Simulation summary

the gadolinium scandium oxide Gd3ScO6 in R-3 was studied in DFT-r2SCAN, where its mean linear thermal expansion (100 K) equals 2.4 ppm/K, its mean linear thermal expansion (200 K) equals 5.4 ppm/K, its mean linear thermal expansion (300 K) equals 6.8 ppm/K, its mean linear thermal expansion (400 K) equals 7.4 ppm/K, its mean linear thermal expansion (500 K) equals 7.8 ppm/K and its mean linear thermal expansion (700 K) equals 8.1 ppm/K.

the Hf-Nb-In compound HfNbIn2 in P4/mmm was studied in DFT-r2SCAN, where its states at the Fermi level per eV per atom of its element (Hf 5d) equals 0.59, its states at the Fermi level per eV per atom of its element (Nb 4d) equals 0.83, its states at the Fermi level per eV per atom of its element (In 5s) equals 0.009 and its states at the Fermi level per eV per atom of its element (In 5p) equals 0.12.

Within DFT-r2SCAN, Zn6Se5Te in P31m is found to have a calculated widest gap near the Fermi level of 1.771 eV and a calculated gap between filled and empty levels of 1.771 eV.

Within r²SCAN+rVV10, Mn3PS8 in R-3m is found to have a vibrational free energy (50 K) of 49 meV/atom, a vibrational free energy (100 K) of 47 meV/atom, a vibrational free energy (200 K) of 37 meV/atom, a vibrational free energy (298 K) of 18 meV/atom, a vibrational free energy (600 K) of -81 meV/atom and a vibrational free energy (1000 K) of -271 meV/atom.

the Sc-Rh-Ga compound Sc8RhGa3 in P6_3mc was studied in DFT-r2SCAN, where its states at the Fermi level equals 0.14 per eV per atom.

Within DFT-r2SCAN, the Y-Ag-Al compound Y3Ag4Al2 in C2/m is found to have a states at the Fermi level per eV per atom of its element (Y 4d) of 0.89, a states at the Fermi level per eV per atom of its element (Ag 4d) of 0.065 and a states at the Fermi level per eV per atom of its element (Al 3p) of 0.69.

Within DFT-r2SCAN, the Y-Sc-Sn compound Y2Sc3Sn4 in P2_1/c is found to have a bulk modulus of 73 GPa.

Within DFT-r2SCAN, YPt4Ga2 in P42/mnm is found to have an electrons per atom (filled shells, Y 4d) of 1.9, a band centre from the Fermi level (filled shells, Y 4d) of -3.08 eV, an electrons per atom (filled shells, Pt 5d) of 9.0, a band centre from the Fermi level (filled shells, Pt 5d) of -3.50 eV, an electrons per atom (filled shells, Ga 4s) of 1.2 and a band centre from the Fermi level (filled shells, Ga 4s) of -7.64 eV.